Computed values

Fe₂Cs₈O₇ (P2₁/c)
functional: r2SCAN+U
E_f: -1.52 eV atom⁻¹

Rb5AgO2Te (P4/mmm)
functional: DFT-PBEsol
E_f: -0.98 eV atom⁻¹

Ni₃PtPdGeSi₃ (Pm)
functional: DFT-PBEsol
E_f: -0.46 eV atom⁻¹

zinc-blende CoO (F-43m)
functional: DFT-r2SCAN
E_f: -1.13 eV atom⁻¹
experiment: CoO (cubic, Fm-3m): formation enthalpy -239.3 kJ/mol (298 K)